Compound	Space group	System	Theory	E_vac − EF [eV]
(110)-oriented ZnIr2Hf surface	Fm-3m	8.8-Å-thick slab	r²SCAN	4.56